Calculated properties

tungsten digermanide in I4/mmm, CB electrons by r2SCAN with spin–orbit coupling (remark: The undoped crystal's own electrons and holes change the coefficient by 10 μV/K or more up to 10²¹ per cm³ at 300 K, up to 10²¹ at 600 K and up to 10²¹ at 900 K, and the second set's often at heavier doping and lower temperature too. Those values hang on the overlap, and on giving electrons and holes the same relaxation time. HSE06 gives these bands no gap) → Seebeck coefficient S at T = 600 K and doping concentration 1e+18 cm⁻³ -13 μV/K, Seebeck coefficient S at T = 600 K and doping concentration 1e+19 cm⁻³ -13 μV/K, Seebeck coefficient S at T = 600 K and doping concentration 1e+20 cm⁻³ -15 μV/K, Seebeck coefficient S at T = 600 K and doping concentration 1e+21 cm⁻³ -31 μV/K
MgF2(101)/Te2SO7(110), lattice match 2 by r2SCAN+rVV10 → work of separation W_sep 0.620 J m⁻², minimum distance across the interface d_min 1.99 Å, dipole-induced potential shift at the interface -0.0982 eV
a-Al39.7Si4.9O27.7N27.7 by r2SCAN+rVV10 (remark: a learned potential made the glass; this method failed its lab check; its conductivities tend to be low) → harmonic (Allen-Feldman) thermal conductivity at 100 K 0.552 W/m·K, harmonic (Allen-Feldman) thermal conductivity at 150 K 0.899 W/m·K, harmonic (Allen-Feldman) thermal conductivity at 200 K 1.17 W/m·K, harmonic (Allen-Feldman) thermal conductivity at 250 K 1.37 W/m·K, harmonic (Allen-Feldman) thermal conductivity at 400 K 1.70 W/m·K, harmonic (Allen-Feldman) thermal conductivity at 500 K 1.81 W/m·K
Cu4 Hf1 O4 in Immm by DFT-r2SCAN → volume 13.3 Å³/atom